DFT results

LiPb$_{2}$ (P$\bar{3}$m1) was studied in r2SCAN meta-GGA, where its cell volume V equals 81.30 Å³ and its number of formula units Z equals 1.

CuHg2BSe4 (I-4) was studied in r2SCAN meta-GGA, where its cell volume V (Z = 2) equals 358.7 Å³.

Er6Co2Sn (Immm) was studied in DFT (PBE), where its cell volume V equals 878.8 Å³ and its number of atoms in the cell equals 36.

Within DFT (PBE), ScZrNi (P4/mbm) is found to have a cell volume V of 225.5 Å³ and a number of atoms in the cell of 12.

Ru2Mo (P-3m1) was studied in PET-OMAD-S (machine-learned potential), where its cell volume V equals 42.72 Å³ and its number of atoms in the cell equals 3.

CsKNa$_{2}$Te$_{2}$ (P$\bar{3}$m1) was studied in DFT (PBEsol), where its cell volume V equals 218.1 Å³, its number of formula units Z equals 1 and its volume per atom equals 36.35 Å³.

Within r2SCAN meta-GGA, CoRuP (Pnma) is found to have a cell volume V of 139.2 Å³ and a number of atoms in the cell of 12.

chalcopyrite copper indium sulfide (I$\bar{4}$2d) was studied in vdW-DF2, where its cell volume V (Z = 4) equals 381.0 Å³.

Within r2SCAN meta-GGA, Hf3IrAu2Al3 (P-62m) is found to have a cell volume V (Z = 1) of 159.8 Å³.

C$_{18}$H$_{8}$N$_{4}$S$_{2}$ (C2/m) was studied in r2SCAN+D3(BJ), where its cell volume V (64 atoms) equals 673.8 Å³ and its volume per atom equals 10.53 Å³.

Within DFT (PBE), Ba2ZrSnO6 (P4/mmm) is found to have a cell volume V of 148.6 Å³ and a number of atoms in the cell of 10.

Within MACE-MPA-0+D3(BJ) (machine-learned potential), ordered W$_{0.5}$Mo$_{0.5}$S$_{2}$ (R3m) is found to have a cell volume V (hexagonal axes) of 316.5 Å³, a number of atoms in the cell of 18 and a volume per atom of 17.58 Å³.